crystal; symmetry; system; lab value; theory; remark; result
Cd3O2S; Cc; -; -; r2SCAN+SOC; The undoped crystal's own electrons and holes change the coefficient by 10 μV/K or more up to 10¹⁹ per cm³ at 600 K and up to 10²⁰ at 900 K, and the second set's often at heavier doping and lower temperature too. Those values, of which some even have their sign reversed, hang on the gap, and on giving electrons and holes the same relaxation time. r2SCAN usually makes a gap too narrow. HSE06 gives these bands a gap of 1.14 eV; "electrical conductivity per relaxation time σ/τ of the undoped material in its most conductive direction at 300 K 0.00064 ×10¹⁸ per Ω m s; electrical conductivity per relaxation time σ/τ of the undoped material in its most conductive direction at 600 K 0.11 ×10¹⁸ per Ω m s; electrical conductivity per relaxation time σ/τ of the undoped material in its most conductive direction at 900 K 0.71 ×10¹⁸ per Ω m s; relaxation-time-normalized conductivity at 300 K (undoped, second-highest principal value) 0.00049 ×10¹⁸ per Ω m s; relaxation-time-normalized conductivity at 600 K (undoped, second-highest principal value) 0.090 ×10¹⁸ per Ω m s; relaxation-time-normalized conductivity at 900 K (undoped, second-highest principal value) 0.63 ×10¹⁸ per Ω m s"
NaCaSmBr6; P-31c; -; -; r2SCAN+rVV10; -; "effective mass of electrons in the (001) plane 1.2 m₀; electron effective mass along c 5.2 m₀"
La2Ag2Al3; C2/m; -; -; DFT (r2SCAN); -; "unscreened Drude plasma energy 3.39 eV; minimum unscreened plasma energy over polarizations 3.04 eV; lowest bulk plasmon energy 12.39 eV; localised surface plasmon Q factor (−ε1/ε2) for 633 nm light 0.18; opaque-surface solar absorptance α_sol 39 %; luminous transmittance of a 10 nm thick film 23 %"
Mg2InNbN4; I-42m; (102) surface; -; r2SCAN+rVV10; -; γ_surf 2.06 J m-2
HgCdMgSe3; P-4m2; -; -; hybrid DFT (HSE06); -; theoretical E_gap 1.40 eV
Ga2CuTi; P4/mmm; -; -; DFT (r2SCAN); -; "optical reflectivity R at 450 nm 49 %; optical reflectivity R at 550 nm 49 %; optical reflectivity R at 633 nm 46 %; optical reflectivity R at 650 nm 46 %"
Mn3VHf2; P63/mmc; double counting: fixed, kelvin: 600; -; r2SCAN+DMFT at 600 K with a fixed double counting; -; smaller of the magnetic-ion shares of the valence and conduction band edge states in DMFT, taken as 0 when no gap exists or a wide band sets it 0.00 %
Ga3Zn2Ca2; C2/m; -; -; DFT (r2SCAN); -; "average volume of calcium atoms by Bader partitioning 14.8 Å³; average volume of zinc atoms by Bader partitioning 21.5 Å³; average volume of gallium atoms by Bader partitioning 22.8 Å³"
VCoO4; C2/m; -; -; hybrid DFT (HSE06); -; "theoretical minimum direct band gap 3.29 eV; theoretical band gap including spin-orbit coupling 3.27 eV"
perovskite MgKF3; -; on the r2SCAN structure; refractive index = 1.404 (at 632.8 nm); DFT (PBEsol); on the structure from r²SCAN, of the electrons alone, at long wavelengths; "optical index n 1.46; optical birefringence 0.000"
Tl2Ge2Te3; C2/c; -; -; r2SCAN+rVV10; -; theoretical minimum direct band gap 0.83 eV
Ta3LaBa4O12; Im-3m; -; -; DFT (r2SCAN); -; "barium 5d density of states at the Fermi energy per eV per barium atom 0.096; lanthanum 5d density of states at the Fermi energy per eV per lanthanum atom 0.37; lanthanum 4f density of states at the Fermi energy per eV per lanthanum atom 0.045; tantalum 5d density of states at the Fermi energy per eV per tantalum atom 1.38; oxygen 2p density of states at the Fermi energy per eV per oxygen atom 0.051"
Th2N2Te; I4/mmm; at 600 K; -; DFT (r2SCAN); -; "a-axis κph within one 100 nm crystallite 5.7 W/mK; lattice thermal conductivity κL of an individual 100 nm crystallite along the b axis 5.7 W/mK; κL along c in a single 100 nm grain 1.1 W/mK"
Fe2YLaSi2; P4mm; -; -; DFT (r2SCAN); -; "number of 5d electrons per lanthanum atom in filled states 2.4; La 5d-band center vs. EF (occupied states) -2.18 eV; number of 4f electrons per lanthanum atom in filled states 0.2; La 4f-band center vs. EF (occupied states) -1.70 eV; number of 4d electrons per yttrium atom in filled states 2.1; Y 4d-band center vs. EF (occupied states) -2.28 eV"
MoO3; Pna21; holes; -; HSE06+SOC; -; "largest ratio of power factor to scattering time at 300 K 35 ×10¹⁰ W/(m K² s); largest ratio of power factor to scattering time at 600 K 58 ×10¹⁰ W/(m K² s); largest ratio of power factor to scattering time at 900 K 71 ×10¹⁰ W/(m K² s)"
HfTaP3O12; R3c; -; -; DFT (r2SCAN); -; "frequency of the most intense IR-active phonon 929 cm^-1; band strength A of the most intense IR absorption 5809 km/mol; total IR intensity 23024 km/mol; highest polar LO phonon frequency 1273 cm^-1"